Formula  Space group  Method  Result
Cd3ZnS2Te2  R3m  LDA  volume of the unit cell (hexagonal axes) 653.3 Å³; number of formula units Z 3
UFeRuSi2  #129  r2SCAN  conventional cell volume 160.0 Å³; number of formula units Z 2; volume per atom 16.00 Å³
Heusler Pd2ZrAl  -  HSE06+D3  unit cell volume (Z = 4) 252.3 Å³
Ni7Pd5  #12  r2SCAN  cell volume V (Z = 2) 303.6 Å³
WTi3Si4  #25  LAK  unit cell volume (8 atoms) 119.6 Å³
D022 VAl3  #139  PW91  unit cell volume (8 atoms) 118.7 Å³; volume per atom 14.84 Å³
LiCuSi  #164  r2SCAN  unit cell volume 78.00 Å³; number of atoms in the cell 6
ordered HgSe0.75Te0.25  #156  r2SCAN  conventional cell volume 249.3 Å³; number of atoms in the cell 8
Ca2NiZn  #160  r²SCAN+rVV10  unit cell volume (hexagonal axes) 316.1 Å³; number of atoms in the cell 12
HfSSe  #156  rev-vdW-DF2  conventional cell volume 70.73 Å³; number of atoms in the cell 3; volume per atom 23.58 Å³
Ti4RuCoCu2  #99  PET-OMat-S (machine-learned potential)  conventional cell volume 113.9 Å³; number of formula units Z 1
W2B  I4/mcm  r2SCAN  conventional cell volume 147.1 Å³; number of formula units Z 4
Cs2PbO3  Cmcm  PBEsol  volume of the unit cell 529.6 Å³; number of atoms in the cell 24
ordered Mg0.5Cd0.25Zn0.25O  #115  PBEsol  unit cell volume (8 atoms) 102.8 Å³
BaAlSiH  #156  r2SCAN  cell volume (Z = 1) 84.69 Å³
Sc2SbSe  P4/mmm  PBEsol  unit cell volume (4 atoms) 88.81 Å³
Li4CaCdGe2  R-3m  SevenNet-0 (machine-learned potential)  cell volume (hexagonal axes, 24 atoms) 429.0 Å³
TaVSi2P2  P4mm  vdW-DF3-opt1  unit cell volume (6 atoms) 84.74 Å³
Au2ZnHfS4  #121  PBEsol  unit-cell volume 347.8 Å³; number of atoms in the cell 16
YRhZnSi  #19  r2SCAN  volume of the unit cell (Z = 4) 275.7 Å³
YGa3  #221  r²SCAN+rVV10  volume of the conventional unit cell 75.60 Å³; number of formula units Z 1
In2AsSb  #166  PET-OMat-S (machine-learned potential)  unit cell volume (hexagonal axes) 314.8 Å³; number of formula units Z 3; volume per atom 26.24 Å³
Cu3Au-type NaPb3  -  vdW-DF-cx  unit cell volume (Z = 1) 117.4 Å³
Zn2AlGa3Se4S4  #16  PBEsol  unit cell volume 304.4 Å³; number of formula units Z 1; volume per atom 21.74 Å³
K2TaNbO6  R-3m  SevenNet-0 (machine-learned potential)  volume of the unit cell (hexagonal axes) 793.6 Å³; number of formula units Z 6; volume per atom 13.23 Å³
Cu2SiP2  #122  r2SCAN  unit cell volume (Z = 4) 313.0 Å³; volume per atom 15.65 Å³
Ca2(PO4)Br  #57  r2SCAN  unit cell volume 473.3 Å³; number of formula units Z 4; volume per atom 14.79 Å³
Cs2TlBiBr6  #225  PBE  unit cell volume 1766 Å³; number of formula units Z 4
Sr3Al2As4  #15  PBEsol  cell volume (36 atoms) 946.5 Å³
BiInTe3  #156  rev-vdW-DF2  unit cell volume 182.8 Å³; number of atoms in the cell 5
post-perovskite MgGeO3  Cmcm  r2SCAN  unit cell volume (20 atoms) 181.8 Å³
ZrCo2Sn  I4/mmm  HISS  unit cell volume 125.9 Å³; number of atoms in the cell 8